AgAl7 (P4/mmm), neutral Al vacancy (site 1 of 4), 32-atom cell, Al-rich by HSE06 (remark: doubtful: it includes the strain energy of another functional's geometry) => formation energy 0.7 eV
trigonal La₃Te₂S (No. 164), neutral Va_{La} center (next to 6 Te), 24-atom supercell, referenced to the pure elements by PET-OMat-S (machine-learned potential) => formation energy 1.4 eV
Ta2Ru3Zn (P4/mmm), neutral Ru vacancy, site 1c at 0.5 0.5 0, Ru-rich by r2SCAN => formation energy 1.8 eV
monoclinic Ru₃CoAgAl₅ (No. 8), neutral Va_{Ru} center (next to 1 Ag, 7 Al, 2 Co and 4 Ru), 30-atom supercell, referenced to the pure elements by HSE06 (remark: doubtful: it includes the strain energy of another functional's geometry) => formation energy 2.8 eV
orthorhombic HMnNiO₃ (No. 36), neutral Va_{Mn} center, 24-atom supercell, referenced to the pure elements by r2SCAN+rVV10 => formation energy 6.3 eV
Sr3FeCu2O9 (P-3), neutral Sr vacancy (site 1 of 2), 45-atom cell, from the pure elements by PBEsol => formation energy 9.2 eV
tetragonal CaMg₂Au₂ (No. 123), neutral Ca_{Au} center, 30-atom supercell, referenced to the pure elements by PBEsol => formation energy 1.8 eV
TaIrCoAl (R3m), neutral Ir vacancy, 32-atom cell, from the pure elements by SevenNet-l3i5 (machine-learned potential) => formation energy 1.0 eV